First-principles data

## Mg2RuIn (P63/mmc)
PBEsol results
conventional cell volume (Z = 2): 152.6 Å³
volume per atom: 19.07 Å³

## trigonal BiInSeSn (P3m1, No. 156)
PET-OMAD-S+D3(BJ) (machine-learned potential) results
conventional cell volume (Z = 1): 121.6 Å³

## cubic FLi<sub>3</sub>O<sub>4</sub>Se (P-43m, No. 215)
r2SCAN results
conventional cell volume: 99.28 Å³
number of atoms in the cell: 9
volume per atom: 11.03 Å³

## Mg2Nb2VO8 (C2/c)
r2SCAN+U results
conventional cell volume: 581.4 Å³
number of atoms in the cell: 52

## NiMnSb2O8 (Cmmm)
PBEsol results
conventional cell volume: 255.7 Å³
number of atoms in the cell: 24

## tetragonal AlSb (P4<sub>2</sub>/mnm, No. 136)
PBEsol results
conventional cell volume: 245.7 Å³
number of atoms in the cell: 8

## orthorhombic O<sub>4</sub>SeSn (Cmmm, No. 65)
PBEsol results
conventional cell volume (Z = 2): 144.2 Å³

## Zr4Rh4Sb3As (P-43m)
PBEsol results
conventional cell volume: 238.5 Å³
number of atoms in the cell: 12

## monoclinic InSe (Cm, No. 8)
MACE-MPA-0+D3(BJ) (machine-learned potential) results
conventional cell volume (Z = 4): 241.5 Å³

## monoclinic CdClSbSe<sub>2</sub> (C2/m, No. 12)
HSE06 results
conventional cell volume: 551.0 Å³
number of formula units Z: 4

## monoclinic IrPt<sub>6</sub>Zn (C2/m, No. 12)
r2SCAN results
conventional cell volume: 239.0 Å³
number of formula units Z: 2

## B1 OZn
rigid-ion Morse (force field) results
conventional cell volume (8 atoms): 72.43 Å³
volume per atom: 9.053 Å³